Computed values

Pb2HfNbO6 (Fm-3m) | SevenNet-l3i5 (machine-learned potential) | cell volume V 565.4 Å³ | number of atoms in the cell 40 | volume per atom 14.14 Å³
AlB2-type tantalum diboride (P6/mmm) | r²SCAN | cell volume V 27.43 Å³ | number of formula units Z 1
NbWS2Se2 (P-6m2) | GFN1-xTB (tight binding) | cell volume V (Z = 1) 104.2 Å³
potassium monouranate (K2UO4) (Pbam) | r²SCAN | cell volume V 242.9 Å³ | number of atoms in the cell 14
NbRh3Al2 (P4/mmm) | MS-PBEl | cell volume V (Z = 1) 84.27 Å³ | volume per atom 14.04 Å³
Sr2TiOsO6 (Fm-3m) | HISS | cell volume V (40 atoms) 471.8 Å³
KScRu2O6 (P4/mmm) | PBE | cell volume V (10 atoms) 118.2 Å³
Pb7SnS6Se2 (C2/m) | PET-OMAD-S (machine-learned potential) | cell volume V 835.4 Å³ | number of formula units Z 2
Al7O9 (P-3) | r²SCAN | cell volume V (Z = 2) 302.7 Å³ | volume per atom 9.460 Å³
germanium carbide (GeC) (P3m1) | GFN1-xTB (tight binding) | cell volume V 124.2 Å³ | number of formula units Z 5
La2Ru (Pnma) | r²SCAN | cell volume V 334.8 Å³ | number of atoms in the cell 12
MgVBr6 (R-3) | r²SCAN | cell volume V (hexagonal axes) 633.5 Å³ | number of atoms in the cell 24 | volume per atom 26.40 Å³
trihafnium tetranitride (Hf3N4) (C2/m) | r²SCAN | cell volume V (14 atoms) 182.1 Å³
Mn2Ni4PbGa (R-3m) | PBEsol | cell volume V (hexagonal axes) 309.1 Å³ | number of atoms in the cell 24
Y2AsTe (R-3m) | PBEsol | cell volume V (hexagonal axes) 311.1 Å³ | number of formula units Z 3
ThAu2P2 (P-3m1) | r²SCAN | cell volume V 104.2 Å³ | number of formula units Z 1
ordered Hg0.2Zn0.8Te (Imm2) | r²SCAN | cell volume V (20 atoms) 596.2 Å³ | volume per atom 29.81 Å³
molybdenum monophosphide (MoP) (P-6m2) | optB88-vdW | cell volume V (Z = 1) 29.65 Å³
CsCoTi2O6 (C2/m) | r2SCAN+rVV10 | cell volume V 548.4 Å³ | number of formula units Z 4 | volume per atom 13.71 Å³
Pd4Au (Immm) | HSE06 | cell volume V (Z = 2) 154.6 Å³
Y5Sc4GaGe3 (Cm) | r²SCAN | cell volume V (Z = 2) 630.0 Å³
CuNi9O10 (P-1) | r2SCAN+U | cell volume V (20 atoms) 183.6 Å³ | volume per atom 9.180 Å³
In3Al2GaN5As (Cm) | PBEsol | cell volume V (24 atoms) 351.5 Å³
ordered Ga1.5Al0.5O3 (Cm) | GFN1-xTB (tight binding) | cell volume V 222.2 Å³ | number of atoms in the cell 20 | volume per atom 11.11 Å³
ZrNb5C6 (C2/m) | r²SCAN | cell volume V (Z = 2) 276.3 Å³
LuMnFe2 (R3m) | r²SCAN | cell volume V (hexagonal axes) 557.3 Å³ | number of formula units Z 9
TbSeI (Pmmn) | rev-vdW-DF2 | cell volume V (6 atoms) 210.5 Å³
Sr2Pd2Ag (C2/c) | HSE06 | cell volume V (Z = 4) 498.9 Å³
Th3Co2IrBe3 (P-62m) | r²SCAN | cell volume V 156.8 Å³ | number of atoms in the cell 9
AgGaO2 (R3m) | PET-OMat-S (machine-learned potential) | cell volume V (hexagonal axes) 145.8 Å³ | number of atoms in the cell 12
Y2RuCoZn (Imm2) | r2SCAN+rVV10 | cell volume V (10 atoms) 187.2 Å³
Sc3RuC4 (Immm) | r²SCAN | cell volume V 184.0 Å³ | number of formula units Z 2